Calculated properties

Crystal	Space group	Method	Electric field gradient (EFG) Vzz at oxygen nuclei [×10²¹ V/m²]	Quadrupole asymmetry parameter for oxygen	Size of the O NMR quadrupolar coupling CQ [MHz]	Highest pure quadrupole resonance frequency of oxygen [MHz]
InSr2BaO	P4/mmm, #123	r2SCAN+rVV10	-0.88	0.99	0.545	0.144